Calculated properties

Calculations on As2 La1 Ru2 (space group P4/nmm) with r²SCAN yield an absorption of a small sphere in water (400 to 700 nm) of 17 μm²/μm³ and an absorption of a small sphere in water (700 to 1350 nm) of 6.4 μm²/μm³.